According to r2SCAN+U, spinel Cu2GeO4 [I41/amd] has a volume of the unit cell (Z = 4) of 297.9 Å³ and a volume per atom of 10.64 Å³.
At the PBEsol level, Ga<sub>4</sub>Sb<sub>3</sub>Bi [Pmm2, No. 25] shows a volume of the unit cell (8 atoms) of 234.7 Å³.
At the r2SCAN+D3(BJ)-ATM+SOC level, CdHgZn3S5 [R3m] shows a conventional cell volume (hexagonal axes) of 647.4 Å³ and a number of formula units Z of 3.
At the r2SCAN+D4 level, ThNI [P4/nmm, No. 129] shows a volume of the unit cell of 158.8 Å³ and a number of atoms in the cell of 6.
According to PET-OMat-S (machine-learned potential), NiTe [P6<sub>3</sub>/mmc, No. 194] has a cell volume of 149.0 Å³ and a number of formula units Z of 4.
At the r2SCAN+rVV10 level, Ni<sub>8</sub>Zn [Immm, No. 71] shows a unit cell volume of 191.3 Å³ and a number of atoms in the cell of 18.
At the PET-OMat-S (machine-learned potential) level, Co<sub>4</sub>Fe<sub>2</sub>AlGe [P4/nmm, No. 129] shows a volume of the unit cell (Z = 2) of 186.7 Å³.
At the PET-OMAD-S (machine-learned potential) level, SrLaIr<sub>2</sub>Ge<sub>4</sub> [Amm2, No. 38] shows a conventional cell volume (16 atoms) of 330.6 Å³.